Simulation summary

cubic SrTiO3 [Pm-3m]
functional: DFT-PBEsol
mean electronic relative permittivity: 6.357
experimental value: electronic permittivity 5.2 (perovskite)